First-principles data

Mg2CoH4 [Fd-3m] | r²SCAN | ΔEf 0.12 eV per atom
Mo1 Nb2 O6 [P2/c] | r2SCAN+U | ΔEf -2.63 eV per atom